{"formula": "monoclinic AcBiSb₂O₈", "sg": "P2, no. 3", "xc": "r²SCAN", "magnetic moment [μB/formula unit]": 0.00}
{"formula": "monoclinic SrRh₂Ge₄", "sg": "C2/m, no. 12", "xc": "r²SCAN", "net moment [μB/formula unit]": 0.00}
{"formula": "tetragonal Gd₂Ir₅Be₂Sn", "sg": "P4/mbm, no. 127", "xc": "r²SCAN", "net magnetic moment [μB per formula unit]": 14.1}
{"formula": "orthorhombic W₆Ge", "sg": "Pmmm, no. 47", "xc": "r²SCAN", "total magnetic moment [μB/formula unit]": 0.00}
{"formula": "BaU2O6", "sg": "Pbcn", "xc": "r2SCAN+U", "total spin moment per formula unit [μB]": 0.00}
{"formula": "hexagonal TiCr₂VC₂", "sg": "P6₃/mmc, no. 194", "xc": "OFR2", "remark": "doubtful", "net moment m per formula unit [μB]": 0.04}
{"formula": "Co7Ga", "sg": "P-6m2", "xc": "r²SCAN", "total spin moment per formula unit [μB]": 12.2}
{"formula": "Fe3Co4Ge2", "sg": "P-3m1", "xc": "PBEsol", "magnetic moment [μB/formula unit]": 12.47}
{"formula": "chalcopyrite BeCN2", "sg": "I-42d", "xc": "r2SCAN+rVV10", "net moment per formula unit [μB]": 0.00}
{"formula": "orthorhombic Sc₃P", "sg": "Pnma, no. 62", "xc": "r²SCAN", "magnetic moment per formula unit [μB]": 0.00}
{"formula": "RbTiSSe", "sg": "Pmm2", "xc": "PBEsol", "remark": "another spin order may be lower", "total spin moment [μB/formula unit]": 1.01}
{"formula": "andalusite (Al₂SiO₅)", "xc": "r²SCAN", "magnetic moment [μB per formula unit]": 0.00}